Task: estimate the DFT (r2SCAN) result for Ta1 Ti3 Zn1 (No. 12).
Answer: volume 16.9 Å³ per atom

Task: estimate the DFT (r2SCAN) result for Be1 Ni1 Zn1 (No. 107).
Answer: volume 10.4 Å³ per atom